First-principles data

| Crystal | Space group | Method | Unit cell volume [Å³] | Number of formula units Z | Volume per atom [Å³] |
|---|---|---|---|---|---|
| Cu₂As | #71 | DFT-LDA | 82.53 | 2 | 13.76 |